DFT results

When MgN2Si (P3m1) is calculated with SevenNet-0 (machine-learned potential), the unit-cell volume (Z = 1) is 44.72 Å³.
We ran SevenNet-0+D3(BJ) (machine-learned potential) on naphthalene (C10H8) and found that its cell volume (36 atoms) is 323.2 Å³.
When H3LaO3 (P6_3/m) is calculated with LDA, the volume of the conventional unit cell (14 atoms) is 132.1 Å³.
When S5SeSn3 (Cm) is calculated with PET-OMat-S+D3(BJ) (machine-learned potential), the unit cell volume (Z = 2) is 421.4 Å³.
When BiNbO4 (I4_1/a) is calculated with GGA-PBEsol, the conventional cell volume (Z = 4) is 317.1 Å³.
When N5Nb2VZr2 (P3m1) is calculated with GGA-PBEsol, the cell volume V (10 atoms) is 107.3 Å³.
We ran AM05 on Bi2GeSeTe3 (Imm2) and found that its unit cell volume (Z = 2) is 453.4 Å³ and its volume per atom is 32.39 Å³.
When GaLaMg2O5 (P1) is calculated with r²SCAN, the cell volume (Z = 8) is 799.2 Å³.